With r²SCAN with HSE06 band edges, we obtain for a H_i center in cubic AuAg3SeS [I213] (defect formation energy minimized over growth conditions) an E_form (EF at midgap) of 1.19 eV. With r²SCAN+rVV10 with HSE06 band edges, we obtain for an In_Cd center in orthorhombic ordered Hg0.5Cd0.5Te [Pmn21] (defect formation energy minimized over growth conditions) an E_form (EF at midgap) of -0.07 eV. With r²SCAN with HSE06 band edges, we obtain for a F_O center in trigonal ordered Mg0.2Zn0.8O [P3m1] (growth environment in which the defect forms most readily, lattice site 1b (1/3, 2/3, 0.22)) an E_form (EF at midgap) of -0.19 eV. With r²SCAN with HSE06 band edges, we obtain for a substitutional Dy impurity at the Ag site in RbAg3S2 [No. 12] (site 4i at 0.4 0 0.35, in the growth that favours it most) (remark: further charges may be stable) an E_form (EF at midgap) of 1.59 eV.